First-principles data

crystal  space group  functional  remark  result
IrRh  P4/mmm  PET-OMat-S (machine-learned potential)  -  cell volume 28.51 Å³; number of atoms in the cell 2
UMn$_2$Ge$_2$  I4/mmm  r²SCAN  doubtful  cell volume 185.1 Å³; number of formula units Z 2